DFT results

Task: estimate the r2SCAN result for Zr$_8$Te$_2$S [C2/m].
Answer: unit cell volume (Z = 2) 488.8 Å³

Q: What does PBEsol give for TaNb$_3$As$_2$Bi$_2$ [Cm]?
A: The unit cell volume is 315.2 Å³ and the number of formula units Z is 2.

Q: What does PBEsol give for Ga$_2$InZn$_3$Ru$_8$Ti$_2$ [I4/mmm]?
A: The unit cell volume (32 atoms) is 443.1 Å³.

Task: estimate the r2SCAN+rVV10 result for MgB$_7$ [Imma].
Answer: unit cell volume (64 atoms) 502.4 Å³ and volume per atom 7.850 Å³

Task: estimate the BEEF-vdW result for TiRu [R$\bar{3}$m].
Answer: unit cell volume (hexagonal axes) 88.03 Å³, number of atoms in the cell 6 and volume per atom 14.67 Å³

Q: What does r2SCAN+D3(BJ) give for γ-InSe [R3m]?
A: The unit cell volume (hexagonal axes, 12 atoms) is 354.4 Å³.

Task: estimate the r2SCAN result for D022 Al$_3$Nb.
Answer: unit cell volume 126.1 Å³ and number of formula units Z 2

Q: What does HSE06 give for Zn$_3$SeS$_2$ [Cc]?
A: The unit cell volume (24 atoms) is 503.3 Å³ and the volume per atom is 20.97 Å³.

Q: What does PET-OMAD-S+D3(BJ) (machine-learned potential) give for InAl$_5$PAs$_5$ [R3]?
A: The unit cell volume (hexagonal axes, Z = 3) is 813.0 Å³ and the volume per atom is 22.58 Å³.

Task: estimate the r2SCAN result for Ba2Mg4SnGe3 [P-4m2].
Answer: unit cell volume 257.1 Å³, number of formula units Z 1 and volume per atom 25.71 Å³

Task: estimate the r2SCAN result for Li$_3$CsTe$_2$ [C2/m].
Answer: unit cell volume (24 atoms) 733.4 Å³ and volume per atom 30.56 Å³

Task: estimate the AM05 result for Pt$_3$Co$_3$Fe$_2$ [P$\bar{4}$m2].
Answer: unit cell volume 100.0 Å³ and number of formula units Z 1

Task: estimate the r2SCAN+rVV10 result for Pt3Au4Sn7 [R-3m].
Answer: unit cell volume (hexagonal axes) 903.4 Å³, number of atoms in the cell 42 and volume per atom 21.51 Å³

Q: What does r2SCAN give for Cu$_{19}$Ge$_{16}$ [P1]?
A: The unit cell volume is 518.4 Å³ and the number of atoms in the cell is 35.

Task: estimate the PET-MAD-S 1.6 (machine-learned potential) result for LaB$_{12}$ [Fm$\bar{3}$m].
Answer: unit cell volume 437.2 Å³, number of atoms in the cell 52 and volume per atom 8.407 Å³

Task: estimate the r2SCAN result for ScNb7Ni2 [P4/mmm].
Answer: unit cell volume 168.4 Å³ and number of formula units Z 1

Task: estimate the TM result for Al3B2As5 [Imm2].
Answer: unit cell volume 373.1 Å³ and number of atoms in the cell 20

Q: What does PET-OMat-S (machine-learned potential) give for rock-salt TiN?
A: The unit cell volume (Z = 4) is 76.98 Å³ and the volume per atom is 9.623 Å³.

Task: estimate the PBEsol result for ThNa$_2$F$_6$ [P$\bar{6}$2m].
Answer: unit cell volume (Z = 1) 117.9 Å³

Task: estimate the HSE06 result for CuMo$_3$ [Pm$\bar{3}$n].
Answer: unit cell volume 115.7 Å³ and number of atoms in the cell 8

Task: estimate the SevenNet-0 (machine-learned potential) result for RhCs$_2$Br$_5$ [P4/mmm].
Answer: unit cell volume 317.9 Å³ and number of atoms in the cell 8

Task: estimate the PBE result for Hf2Nb2C2Te3 [P-6m2].
Answer: unit cell volume (Z = 1) 186.5 Å³

Q: What does PBEsol give for Ru$_7$Mo$_6$ [R$\bar{3}$m]?
A: The unit cell volume (hexagonal axes, 39 atoms) is 570.8 Å³ and the volume per atom is 14.64 Å³.

Task: estimate the HSE06 result for Au$_2$AgSF$_2$ [Immm].
Answer: unit cell volume (Z = 2) 209.4 Å³ and volume per atom 17.45 Å³